compound, symmetry, theory, remark, result
InSiS3, "P-31m, #162", r²SCAN+rVV10, -, magnetic moment per formula unit 0.00 μB
Y4Ir7Ga6, "Im-3m, #229", DFT (PBE), -, total spin moment per formula unit 0.00 μB
MgGa3Te4, P-3m1, r2SCAN meta-GGA, -, magnetic moment per formula unit 0.00 μB
Nb5Se8, "C2/m, #12", DFT (PBEsol), -, total magnetic moment per formula unit 0.00 μB
Ti2Ag3, "I4/mmm, #139", PBEsol+SOC, another spin order may be lower, total magnetic moment 1.59 μB per formula unit
Zr3Ir6FeCo2, C2/m, LDA+SOC, not the ground state, total spin moment per formula unit 1.95 μB
Cu3CdTi4O12, "Im-3, #204", RPBE, in its own antiferromagnetic order, magnetic moment 0.00 μB/formula unit
HfTiV2O8, "C222, #21", rSCAN, another spin order may be lower, magnetic moment 2.00 μB/formula unit
CoCu3Pt4, "P4/mmm, #123", vdW-DF-cx, another spin order may be lower, net moment per formula unit 2.64 μB
CsCl-type VFe, -, r2SCAN meta-GGA, -, total magnetic moment 0.81 μB per formula unit
Ruddlesden–Popper Sr3V2O7, -, HSE06 hybrid DFT, -, magnetic moment per formula unit 0.00 μB
Hf2AlC MAX phase, -, DFT (PBEsol), -, magnetic moment 0.00 μB per formula unit
AgZn5C3, P-3, r2SCAN meta-GGA, -, total spin moment 0.00 μB/formula unit
PtGaGe, "F-43m, #216", DFT (PBE), -, total spin moment 0.00 μB per formula unit
Rb3Li2AgF9, "P-3m1, #164", r2SCAN meta-GGA, -, total magnetic moment 1.00 μB/formula unit
CoNiB, "Fmmm, #69", r2SCAN meta-GGA, -, M_tot per f.u. 0.00 μB
FeTi6N4, "Cmcm, #63", r²SCAN+rVV10, -, total spin moment 0.00 μB/formula unit
KFe2Hg9, "P6/mmm, #191", DFT-LDA, another spin order may be lower, net moment per formula unit 5.50 μB
NaOsOCl4, C2/m, v2-sregTM, doubtful; other calculations of this phase find no net moment, total magnetic moment per formula unit 0.97 μB
Co2CrSe4, "P-42m, #111", HSE06 hybrid DFT, doubtful; another spin order may be lower, total spin moment per formula unit 4.00 μB
TiCl3, "P-31m, #162", PBE+D3(BJ), another spin order may be lower, total spin moment per formula unit 1.0 μB
Hf3Tc2Pd, "P4/mmm, #123", DFT (PBEsol), -, total magnetic moment 0.00 μB per formula unit
Li5Cr4MnO10, R-3m, PBE+U, another spin order may be lower, magnetic moment 16.0 μB per formula unit
monoclinic CuF2, -, DFT (PBEsol), -, net magnetic moment 0.00 μB/formula unit
Cu2HgIn2S5, "Cm, #8", r²SCANh, -, total magnetic moment 0.00 μB per formula unit
Rb2Cu2Mn2TeS3, "C2, #5", r2SCAN meta-GGA, not the ground state, net magnetic moment 10.0 μB/formula unit
CaPbGe2Cl14, "P-31c, #163", vdW-DF-cx, -, net magnetic moment 0.00 μB per formula unit
Hf2NbTe2, "I4/mmm, #139", r²SCAN+D4, -, total magnetic moment 0.00 μB/formula unit
BaCrSb2, "I4/mmm, #139", optB88-vdW, -, total magnetic moment 0.00 μB per formula unit
K3CuPd2F9, "C2/m, #12", r2SCAN meta-GGA, -, total magnetic moment 0.00 μB per formula unit
PaZrMoO6, P-31c, r²SCAN+U, -, net moment per formula unit 0.00 μB
SrLa3Te2, "I4mm, #107", DFT (PBE), -, total magnetic moment 0.00 μB per formula unit